{"compound": "CrTiN", "space_group": "P4/nmm", "system": "double counting: following, bands: r2scan, kelvin: 600", "method": "r2SCAN+DMFT at 600 K", "percentage of magnetic-ion-derived states at the poorer edge of the DMFT gap Eg, reported as 0 if Eg is zero or set by a wide band [%]": 0.00}
{"compound": "Mn5BeB2", "space_group": "I4/mcm", "system": "double counting: fixed, bands: r2scan, kelvin: 600", "method": "r2SCAN+DMFT at 600 K with a fixed double counting", "percentage of magnetic-ion-derived states at the poorer edge of the DMFT gap Eg, reported as 0 if Eg is zero or set by a wide band [%]": 0.00}
{"compound": "Ti6C3O2", "space_group": "C2/m", "method": "r2SCAN+DMFT at 600 K with a fixed double counting", "percentage of magnetic-ion-derived states at the poorer edge of the DMFT gap Eg, reported as 0 if Eg is zero or set by a wide band [%]": 0.00}
{"compound": "Co2Ni", "space_group": "Pnma", "system": "double counting: fixed, kelvin: 600", "method": "PBEsol+DMFT at 600 K with a fixed double counting", "percentage of magnetic-ion-derived states at the poorer edge of the DMFT gap Eg, reported as 0 if Eg is zero or set by a wide band [%]": 0.00}
{"compound": "HfNbMn4Al2", "space_group": "P4/mmm", "system": "double counting: fixed, bands: r2scan, kelvin: 600", "method": "r2SCAN+DMFT at 600 K with a fixed double counting", "percentage of magnetic-ion-derived states at the poorer edge of the DMFT gap Eg, reported as 0 if Eg is zero or set by a wide band [%]": 0.00}
{"compound": "CaCu5-type LaNi5", "space_group": "P6/mmm", "system": "double counting: fixed, bands: r2scan, kelvin: 600", "method": "r2SCAN+DMFT at 600 K with a fixed double counting", "percentage of magnetic-ion-derived states at the poorer edge of the DMFT gap Eg, reported as 0 if Eg is zero or set by a wide band [%]": 0.00}
{"compound": "Co2CrGe", "space_group": "Fm-3m", "system": "u: 6.1, j: 0.35, double counting: fixed, bands: pbesol, kelvin: 600", "method": "PBEsol+DMFT at 600 K with U = 6.1 eV, J = 0.35 eV and a fixed double counting", "percentage of magnetic-ion-derived states at the poorer edge of the DMFT gap Eg, reported as 0 if Eg is zero or set by a wide band [%]": 0.00}
{"compound": "Hf3TiN2", "space_group": "Amm2", "method": "r2SCAN+DMFT at 600 K", "percentage of magnetic-ion-derived states at the poorer edge of the DMFT gap Eg, reported as 0 if Eg is zero or set by a wide band [%]": 0.00}
{"compound": "TaRu3", "space_group": "Pm-3m", "method": "PBEsol+DMFT at 600 K with a fixed double counting", "percentage of magnetic-ion-derived states at the poorer edge of the DMFT gap Eg, reported as 0 if Eg is zero or set by a wide band [%]": 0.00}
{"compound": "Cr2GaN", "space_group": "P63/mmc", "system": "double counting: fixed, bands: pbesol, kelvin: 600", "method": "PBEsol+DMFT at 600 K with a fixed double counting", "percentage of magnetic-ion-derived states at the poorer edge of the DMFT gap Eg, reported as 0 if Eg is zero or set by a wide band [%]": 0.00}
{"compound": "Sc2VFe3", "space_group": "P63/mmc", "system": "double counting: fixed, bands: pbesol, kelvin: 600", "method": "PBEsol+DMFT at 600 K with a fixed double counting", "percentage of magnetic-ion-derived states at the poorer edge of the DMFT gap Eg, reported as 0 if Eg is zero or set by a wide band [%]": 0.00}
{"compound": "W3CrPt8", "space_group": "Fmmm", "system": "double counting: fixed, bands: pbesol, kelvin: 600", "method": "PBEsol+DMFT at 600 K with a fixed double counting", "percentage of magnetic-ion-derived states at the poorer edge of the DMFT gap Eg, reported as 0 if Eg is zero or set by a wide band [%]": 0.00}